Computed values

GFN1-xTB (tight binding) run on diamond cubic silicon finished: conventional cell volume (8 atoms) = 175.9 Å³
PET-OMAD-S (machine-learned potential) run on Cd2Cu2MgSr (P-3m1) finished: conventional cell volume = 128.5 Å³, number of atoms in the cell = 6
r²SCAN+U run on SnCo5Sr12Si12O42 (P1) finished: conventional cell volume (72 atoms) = 1007 Å³
MACE-MPA-0 (machine-learned potential) run on TiGeO4 (Pmn2_1) finished: conventional cell volume = 122.6 Å³, number of atoms in the cell = 12, volume per atom = 10.22 Å³
DFT-HSE06 run on Ge2C (I-4m2) finished: conventional cell volume = 179.9 Å³, number of formula units Z = 4, volume per atom = 15.00 Å³
MACE-MPA-0 (machine-learned potential) run on Y5C (R-3m) finished: conventional cell volume (hexagonal axes, Z = 3) = 499.8 Å³
r²SCAN+rVV10 run on AgCaSeF (P4/nmm) finished: conventional cell volume = 144.4 Å³, number of formula units Z = 2, volume per atom = 18.05 Å³
DFT-r2SCAN run on Ru2VTi (P4/mmm) finished: conventional cell volume = 55.57 Å³, number of formula units Z = 1, volume per atom = 13.89 Å³